Calculated properties

We ran r2SCAN meta-GGA on BaAg6Sn4 in P-6m2 and found that its ωp is 4.59 eV, its root-mean-square Fermi velocity is 6.70 ×10⁵ m/s, its product of resistivity and mean free path is 17.1 ×10⁻¹⁶ Ω m², its ωp,min is 4.22 eV, its maximum Drude plasma frequency is 5.25 eV and its figure of merit ρλ along the optimal transport axis is 13.6 ×10⁻¹⁶ Ω m².

We ran r2SCAN meta-GGA on CuTi8N4 in C2/m and found that its ωp is 2.39 eV, its root-mean-square Fermi velocity is 2.28 ×10⁵ m/s, its product of resistivity and mean free path is 20.6 ×10⁻¹⁶ Ω m², its ωp,min is 1.64 eV, its maximum Drude plasma frequency is 3.38 eV and its figure of merit ρλ along the optimal transport axis is 10.8 ×10⁻¹⁶ Ω m².

We ran r2SCAN meta-GGA on SrPdAl4 in Pmma and found that its ωp is 3.34 eV, its root-mean-square Fermi velocity is 5.53 ×10⁵ m/s, its product of resistivity and mean free path is 26.9 ×10⁻¹⁶ Ω m², its ωp,min is 2.87 eV, its maximum Drude plasma frequency is 3.70 eV and its figure of merit ρλ along the optimal transport axis is 20.8 ×10⁻¹⁶ Ω m².

When Mg2Rh3In5 in C2/c is calculated with r2SCAN meta-GGA, the ωp is 3.06 eV, the root-mean-square Fermi velocity is 4.89 ×10⁵ m/s, the product of resistivity and mean free path is 28.1 ×10⁻¹⁶ Ω m², the ωp,min is 2.24 eV, the maximum Drude plasma frequency is 3.48 eV and the figure of merit ρλ along the optimal transport axis is 23.0 ×10⁻¹⁶ Ω m².

When YScAuZn in F-43m is calculated with r2SCAN meta-GGA, the ωp is 4.79 eV, the root-mean-square Fermi velocity is 5.37 ×10⁵ m/s and the product of resistivity and mean free path is 12.0 ×10⁻¹⁶ Ω m².

We ran r2SCAN meta-GGA on Ba3Au3Zn8 in Immm and found that its ωp is 3.63 eV, its root-mean-square Fermi velocity is 5.29 ×10⁵ m/s, its product of resistivity and mean free path is 22.2 ×10⁻¹⁶ Ω m², its ωp,min is 2.46 eV, its maximum Drude plasma frequency is 4.38 eV and its figure of merit ρλ along the optimal transport axis is 16.7 ×10⁻¹⁶ Ω m².

When Rb4Ce3PaS8 in R-3m is calculated with r2SCAN+rVV10, the ωp is 0.82 eV, the root-mean-square Fermi velocity is 1.31 ×10⁵ m/s, the product of resistivity and mean free path is 113 ×10⁻¹⁶ Ω m², the ωp,min is 0.79 eV, the maximum Drude plasma frequency is 0.89 eV and the figure of merit ρλ along the optimal transport axis is 112 ×10⁻¹⁶ Ω m².

When Ba2Ga2Ge in C2/m is calculated with r2SCAN meta-GGA, the ωp is 2.33 eV, the root-mean-square Fermi velocity is 3.91 ×10⁵ m/s, the product of resistivity and mean free path is 37.6 ×10⁻¹⁶ Ω m², the ωp,min is 1.48 eV, the maximum Drude plasma frequency is 3.41 eV and the figure of merit ρλ along the optimal transport axis is 18.9 ×10⁻¹⁶ Ω m².

We ran r2SCAN meta-GGA on Mn3Pd12Sb in P4/mmm and found that its ωp is 3.44 eV, its root-mean-square Fermi velocity is 3.36 ×10⁵ m/s, its product of resistivity and mean free path is 17.1 ×10⁻¹⁶ Ω m², its ωp,min is 2.84 eV, its maximum Drude plasma frequency is 3.70 eV and its figure of merit ρλ along the optimal transport axis is 14.9 ×10⁻¹⁶ Ω m².

We ran r2SCAN meta-GGA on RhSn4 in Ccce and found that its ωp is 4.41 eV, its root-mean-square Fermi velocity is 6.77 ×10⁵ m/s, its product of resistivity and mean free path is 18.7 ×10⁻¹⁶ Ω m², its ωp,min is 4.03 eV, its maximum Drude plasma frequency is 4.63 eV and its figure of merit ρλ along the optimal transport axis is 16.9 ×10⁻¹⁶ Ω m².

When W2NiB2 in Immm is calculated with r2SCAN meta-GGA, the ωp is 3.41 eV, the root-mean-square Fermi velocity is 3.89 ×10⁵ m/s, the product of resistivity and mean free path is 18.1 ×10⁻¹⁶ Ω m², the ωp,min is 3.32 eV, the maximum Drude plasma frequency is 3.47 eV and the figure of merit ρλ along the optimal transport axis is 17.9 ×10⁻¹⁶ Ω m².

We ran r2SCAN meta-GGA on TiPd3Cu in Cmcm and found that its ωp is 3.77 eV, its root-mean-square Fermi velocity is 4.37 ×10⁵ m/s, its product of resistivity and mean free path is 16.0 ×10⁻¹⁶ Ω m², its ωp,min is 2.92 eV, its maximum Drude plasma frequency is 4.20 eV and its figure of merit ρλ along the optimal transport axis is 13.5 ×10⁻¹⁶ Ω m².